Simulation summary

stenonite (AlCF5O3Sr2) by DFT-r2SCAN -> vibrational free energy at 50 K 75 meV atom⁻¹, vibrational free energy at 100 K 73 meV atom⁻¹, vibrational free energy at 200 K 63 meV atom⁻¹, vibrational free energy at 298 K 45 meV atom⁻¹, vibrational free energy at 600 K -45 meV atom⁻¹, vibrational free energy at 1000 K -217 meV atom⁻¹